| compound | space group | theory | remark | result |
|---|---|---|---|---|
| CsHgInCl6 | P312 | TPSSh | - | unit cell volume (Z = 1) 320.1 Å³; volume per atom 35.57 Å³ |
| PdCu₂Au₃In₃ | P-62m, no. 189 | DFT (r2SCAN) | - | unit cell volume 155.5 Å³; number of atoms in the cell 9 |
| LaAu₂ZnGa₂ | P-3m1, no. 164 | DFT (r2SCAN) | - | unit cell volume (6 atoms) 120.1 Å³ |
| HfZrSn2O8 | P422 | PET-OMat-S (machine-learned potential) | - | unit cell volume (12 atoms) 138.0 Å³; volume per atom 11.50 Å³ |
| TiO₂ | P3₂21, no. 154 | MACE-MPA-0 (machine-learned potential) | - | unit cell volume (Z = 3) 177.5 Å³ |
| In₃La | Pm-3m, no. 221 | DFT (PBE) | - | unit cell volume 110.3 Å³; number of atoms in the cell 4; volume per atom 27.57 Å³ |
| Co₅Ga | C2/m, no. 12 | DFT (r2SCAN) | - | unit cell volume 135.5 Å³; number of formula units Z 2; volume per atom 11.29 Å³ |
| La3Cr2N6 | I4/mmm | PET-OMat-S (machine-learned potential) | - | unit cell volume (22 atoms) 297.0 Å³ |
| Ga₄Al₃Sb₄As₃ | R3m, no. 160 | DFT (r2SCAN) | - | unit cell volume (hexagonal axes) 1105 Å³; number of formula units Z 3 |
| Rb₂MnI₄ | I4/mmm, no. 139 | DFT (PBEsol) | not the ground state | unit cell volume 579.0 Å³; number of formula units Z 2 |
| CuAu5Tl3As4P2 | P21/m | DFT (r2SCAN) | - | unit cell volume (30 atoms) 691.5 Å³ |
| VMo₄GeB₂ | I4/mcm, no. 140 | DFT (r2SCAN) | - | unit cell volume 399.7 Å³; number of formula units Z 4 |
| Ca₅Ta₄O₁₅ | P-3c1, no. 165 | DFT (r2SCAN) | - | unit cell volume 605.3 Å³; number of atoms in the cell 48 |
| akimotoite (MgSiO₃) | R-3, no. 148 | DFT (r2SCAN) | - | unit cell volume (hexagonal axes, 30 atoms) 262.8 Å³; volume per atom 8.760 Å³ |
| InNb₃O₉ | P2₁, no. 4 | DFT (r2SCAN) | - | unit cell volume (26 atoms) 315.6 Å³; volume per atom 12.14 Å³ |
| WMo₃S₈ | Cm, no. 8 | PET-OMat-S+D3(BJ) (machine-learned potential) | - | unit cell volume 420.5 Å³; number of formula units Z 2 |